Compound, Space group, System, Method, Result
Pd₈Ge, "I4/mmm, #139", "(301) facet, outermost layer Pd₈Ge, subsurface Pd₈Ge", r2SCAN, Δz of surface Pd (positive away from the slab center) 0.00 Å; Δz of surface Ge (positive away from the slab center) -0.20 Å
NaAuF₄ (sodium tetrafluoroaurate(III)), "I4/mcm, #140", -, r2SCAN, per-atom electron population of the occupied Au(5d) states 8.6; occupied Au 5d band center relative to the valence band maximum -2.81 eV; per-atom electron population of the occupied F(2p) states 5.6; occupied F 2p band center relative to the valence band maximum -2.97 eV
C22H18Br4O4, C2/m, -, r2SCAN+rVV10 shifted to the HSE06 gap, n∞ 2.56; ε_inf 6.53; birefringence Δn at long wavelengths 1.141; birefringence at 589 nm 2.720; optical absorption edge at 1 μm⁻¹ (direct transitions only) 0.73 eV
CdSb₂O₄, "P2₁/m, #11", -, r2SCAN+rVV10, net magnetic moment μ 0.00 Bohr magnetons per atom
La₂Pd₆Al, "R3̄m, #166", -, HSE06, theoretical bandgap energy 0.00 eV
RbMnBr₃ (rubidium manganese tribromide), "P6₃/mmc, #194", -, r2SCAN+U+rVV10, ΔEf -1.58 eV/atom
Sc₃AuGa₂, "P4/mmm, #123", -, r2SCAN, ε2^inter(0.5 eV) 39; ε2^inter(0.75 eV) 44; ε2^inter(1 eV) 39; ε2^inter(1.25 eV) 32; ε2^inter(1.5 eV) 28; ε2^inter(2 eV) 21
Zn₂In₂Se₅, "R3m, #160", -, r2SCAN+rVV10, per-atom electron population of the occupied Zn(3d) states 10; occupied Zn 3d band center relative to the valence band maximum -7.01 eV; per-atom electron population of the occupied In(5s) states 1.0; occupied In 5s band center relative to the valence band maximum -6.90 eV; per-atom electron population of the occupied In(5p) states 1.6; per-atom electron population of the occupied Se(4p) states 4.8
MgRu₂Sb₂, "I4/mmm, #139", -, r2SCAN, real part of the dielectric function at 633 nm 3.9; imaginary relative permittivity (2nk) at 633 nm 20
Ti₆FeCo₅, "Cmmm, #65", -, r2SCAN, NN Ti–Fe separation 2.57 Å; NN Ti–Co separation 2.58 Å
BaAu₁₂Ga₆, "R3̄m, #166", -, r2SCAN, volume 19.4 Å3/atom
Ga₆O, "R3̄m, #166", -, r2SCAN+rVV10, theoretical bandgap energy 0.00 eV